DFT results

[r²SCAN+rVV10] Y8PTe4Se3 in R-3m: bulk modulus B_0 = 75 GPa
[r²SCAN] CuGd2Ni2 in Immm: hyperbolic spectral bandwidth Δ(ħω) = 0.00 eV, mean imaginary part of the interband dielectric function from 800 to 2500 nm = 33
[r²SCAN] Bi3O7Ta in P-1: K/G = 1.71, longitudinal wave velocity = 4.01 km s⁻¹, S-wave velocity V_S = 2.30 km s⁻¹, average speed of sound = 2.56 km s⁻¹, Debye temperature = 309 K, glass limit of κ_lat = 0.79 W/m·K
[r²SCAN + SOC] Cu2O4S in Fddd, free holes: S at carrier concentration 1e+18 cm⁻³ and T = 600 K = 805 uV/K, S at carrier concentration 1e+19 cm⁻³ and T = 600 K = 607 uV/K, S at carrier concentration 1e+20 cm⁻³ and T = 600 K = 408 uV/K, S at carrier concentration 1e+21 cm⁻³ and T = 600 K = 211 uV/K
[r²SCAN] CFePdSc2 in P4/mmm: bare intraband plasma frequency ħω_p = 3.73 eV, minimum unscreened plasma energy over polarizations = 3.38 eV, energy of the lowest plasmon mode = 8.74 eV, solar absorptance α_s (opaque) = 47 %, visible transmittance T_vis at a film thickness of 10 nm = 32 %, hyperbolic spectral bandwidth Δ(ħω) = 0.00 eV
[r²SCAN+rVV10] trigonal Ge2Sb2Te5: mean linear expansion coefficient α at 100 K = 15.6 ppm/°C, mean linear expansion coefficient α at 200 K = 17.0 ppm/°C, mean linear expansion coefficient α at 300 K = 17.2 ppm/°C, mean linear expansion coefficient α at 400 K = 17.3 ppm/°C, mean linear expansion coefficient α at 500 K = 17.3 ppm/°C [expt.: Ge2Sb2Te5 (phase not stated): linear thermal expansion coefficient 23.5 10⁻⁶/K (300 to 900 K)]
[GGA-PBEsol] AlGaNbTi in Pmmm, (100) in-plane biaxial strain of +1%: average volume per atom = 15.8 Å³ per atom
[r²SCAN] (10-10)-oriented As2CrTi surface in P-3m1, terminated by As over Cr: perpendicular relaxation of the outermost arsenic atoms away from the slab's central plane = 0.03 angstrom
[r²SCAN+U] F5MoSr in C2/c (remark: without LO-TO splitting): maximum zone-center phonon frequency (no LO-TO splitting) = 580 cm⁻¹
[r²SCAN+rVV10] Mg8MoCd7Sn16As32 in P-4: net magnetization = 0.00 Bohr magnetons per atom
[HSE] F3Na3O3W in R3, uniaxially strained by +2.4% along [0001], zero transverse strain: calculated energy band gap = 6.17 eV
[r²SCAN + SOC] PbO in Cmcm: SOC-corrected r2SCAN band gap = 1.58 eV [expt.: PbO (phase not stated): band gap 2.0 eV (indirect)]
[LDA] CuV3Zn in I4mm: average volume per atom = 12.4 Å³ per atom
[r²SCAN+rVV10] rhombohedral MoS2(0001)/MoSe2(0001) junction, lattice match 2: ideal work of separation (W_sep) = 0.311 J/m², shortest film–substrate distance = 3.46 angstrom, interface dipole Δ = 0.172 eV
[r²SCAN+rVV10] AlAs3Ba3 in Cmce: rms vibrational amplitude of barium along a single axis at T = 0 K = 0.042 angstrom, rms vibrational amplitude of aluminum along a single axis at T = 0 K = 0.053 angstrom, rms vibrational amplitude of arsenic along a single axis at T = 0 K = 0.047 angstrom
[r²SCAN] EuIr2P2 in P3221: average net Bader charge per Eu atom = 1.45 e, average net Bader charge per Ir atom = -0.52 e, average net Bader charge per P atom = -0.21 e
[r²SCAN] In2Sr3Zn9 in Immm: reflectance at 450 nm = 67 %, reflectance at 550 nm = 69 %, reflectance at 633 nm = 68 %, reflectance at 650 nm = 69 %
[r²SCAN] IrY3 in Pnma: elastic stiffness C11 = 108 GPa, elastic stiffness C12 = 48.2 GPa, elastic stiffness C13 = 54.0 GPa, elastic stiffness C22 = 70.8 GPa, elastic stiffness C23 = 49.6 GPa, elastic stiffness C33 = 92.6 GPa
[r²SCAN with HSE06 band edges] Ba3MgO9Sb2 in P63/mmc, Sb_Mg center (remark: further charges may be stable): ε(3+/1+) − E_v = 2.68 eV, E_c − ε(3+/1+) = 2.14 eV
[r²SCAN] S3Sc3Se in I4132, V_Se^{×} center, Se-rich: formation energy E_f = 4.26 eV
[r²SCAN] Ba3Pb2SbO9 in P-1: average net Bader charge per Ba atom = 1.60 e, average net Bader charge per Pb atom = 1.95 e, average net Bader charge per Sb atom = 2.95 e, average net Bader charge per O atom = -1.29 e
[r²SCAN+rVV10] AgBaNbSe4 in P21/m: DOS effective mass m_d* of the conduction band = 4.8 m0, 300 K effective density of conduction-band states N_C = 2.6e+20 cm⁻³, spacing of the two lowest CBs = 0.00 eV, effective mass (holes) = 1.4 m0, hole density-of-states effective mass = 1.9 m0, valence band effective density of states N_v at 300 K = 6.4e+19 cm⁻³
[r²SCAN+D3(BJ)] BiClSe in P63mc: average volume per atom = 29.8 Å³ per atom
[r²SCAN] MgAgAu14 in P4/mmm: DOS at the Fermi level = 0.27 per eV per atom